{"compound": "Eu", "space_group": "Im-3m", "method": "revPBE+D3", "spin moment per Eu atom [μB]": 7.07, "experiment": "Eu (bcc, Im-3m): ordered moment = 5.9 μB (for Eu, neutron diffraction)"}
{"compound": "filled skutterudite EuOs4Sb12", "method": "PBE+D3", "spin moment per Eu atom [μB]": 6.79, "spin moment per Os atom [μB]": 0.07}
{"compound": "tetragonal EuVO4", "space_group": "I4_1/amd", "method": "LDA", "spin moment per Eu atom [μB]": 5.92}